crystal  space group  system  theory  average sphere-integrated spin moment magnitude per Cr atom [μ_B]  average sphere-integrated spin moment magnitude per Mn atom [μ_B]
YMn0.25Cr0.75O3  Pnma, orthorhombic  random alloy  r²SCAN+U  2.36  3.25